Co1 Ta6 W5 (Immm, No. 71) was studied in MACE-MPA-0 (machine-learned potential), where its unit cell volume equals 400.0 Å³ and its number of atoms in the cell equals 24.
Pt2Cu (I4/mcm) was studied in PET-OMat-S (machine-learned potential), where its unit cell volume equals 175.7 Å³, its number of atoms in the cell equals 12 and its volume per atom equals 14.64 Å³.
Fe2Ir2Al (I4/mmm) was studied in r2SCAN, where its unit cell volume equals 132.2 Å³, its number of atoms in the cell equals 10 and its volume per atom equals 13.22 Å³.
Within PBEsol, Nb1 Ni1 (Pmma, No. 51) is found to have a unit cell volume of 55.08 Å³, a number of formula units Z of 2 and a volume per atom of 13.77 Å³.
CsAgSn2O3 (C2) was studied in MACE-MPA-0 (machine-learned potential), where its unit cell volume (28 atoms) equals 710.5 Å³.
Within PBE, Ni1 P4 Si3 (Fmm2, No. 42) is found to have a unit cell volume (64 atoms) of 1134 Å³.
Within PET-OMAD-S (machine-learned potential), Mg3 S4 Sr1 (P4/mmm, No. 123) is found to have a unit cell volume (Z = 1) of 160.9 Å³ and a volume per atom of 20.11 Å³.
Within MACE-MPA-0 (machine-learned potential), C4 Hf3 Ti3 (P3m1, No. 156) is found to have a unit cell volume (10 atoms) of 139.6 Å³.
Within r2SCAN, Ca2 Rh1 Zn1 (P21/m, No. 11) is found to have a unit cell volume (8 atoms) of 191.4 Å³.
Within HSE03+SOC, cubic antiperovskite Ca3AuN is found to have a unit cell volume (5 atoms) of 112.0 Å³.
PbCdTe2 (R-3m) was studied in PBEsol, where its unit cell volume (hexagonal axes) equals 361.1 Å³ and its number of formula units Z equals 3.
Au1 Ba1 Ga11 (C2/m, No. 12) was studied in r2SCAN, where its unit cell volume equals 515.1 Å³, its number of formula units Z equals 2 and its volume per atom equals 19.81 Å³.
Within r2SCAN, Sc3BiSbTe (C2) is found to have a unit cell volume (Z = 4) of 626.7 Å³.
Ba1 Ge2 Li2 Mg2 (R-3m, No. 166) was studied in r2SCAN, where its unit cell volume (hexagonal axes) equals 479.1 Å³, its number of formula units Z equals 3 and its volume per atom equals 22.82 Å³.
C1 N1 Ti4 Zn2 (P-3m1, No. 164) was studied in r2SCAN, where its unit cell volume equals 106.8 Å³, its number of atoms in the cell equals 8 and its volume per atom equals 13.35 Å³.
Within r2SCAN, Y2Sc3Sn2 (C2/m) is found to have a unit cell volume (14 atoms) of 375.6 Å³ and a volume per atom of 26.83 Å³.
Within r2SCAN, MoGaSi (Fdd2) is found to have a unit cell volume of 342.2 Å³, a number of atoms in the cell of 24 and a volume per atom of 14.26 Å³.
Co2 W1 Zn1 (P4/mmm, No. 123) was studied in r²SCAN-L, where its unit cell volume equals 49.36 Å³ and its number of formula units Z equals 1.
Within HSE06, Ge1 O4 Sn1 (Cmmm, No. 65) is found to have a unit cell volume of 127.3 Å³, a number of formula units Z of 2 and a volume per atom of 10.61 Å³.
Be7 Se2 Te5 (C2, No. 5) was studied in HSE06, where its unit cell volume (Z = 2) equals 580.2 Å³.
NiAs-type CrTe was studied in r2SCAN, where its unit cell volume (4 atoms) equals 95.00 Å³.
Within PET-MAD-S 1.6 (machine-learned potential), As4 Be1 Hg1 Sn2 (I-4, No. 82) is found to have a unit cell volume (Z = 2) of 403.2 Å³.
Al2 S3 (I41md, No. 109) was studied in r2SCAN, where its unit cell volume (20 atoms) equals 478.7 Å³.
Within PBE, HfV3Si8 (Amm2) is found to have a unit cell volume of 336.8 Å³ and a number of atoms in the cell of 24.